When tetragonal AgCuAl<sub>6</sub> (P4/mmm) is calculated with EAM (force field), the C44 is 43.42 GPa, the ν (Hill average) is 0.348, the longitudinal wave velocity of the polycrystalline aggregate is 5.920 km/s, the shear sound speed (polycrystalline) is 2.859 km/s and the Debye temperature from elastic wave velocities is 378.7 K.

When Lu2CBr2 (R-3m) is calculated with r2SCAN+rVV10, the energy above the hull (EAH) is 0.0 meV/atom, the cohesive energy is 5.52 eV/atom and the calculated density is 7.90 g/cm³.

When Fe4CoIn2 (R-3m) is calculated with MACE-MPA-0 (machine-learned potential) (remark: without LO-TO splitting), the highest phonon wavenumber at q = 0 (without LO–TO splitting) is 227 cm-1.

When tetragonal Ni<sub>2</sub>PdCuN (P4/mmm) is calculated with DFT-r2SCAN, the Ni magnetic moment is 0.40 Bohr magnetons, the Pd magnetic moment is 0.16 Bohr magnetons and the N magnetic moment is 0.04 Bohr magnetons.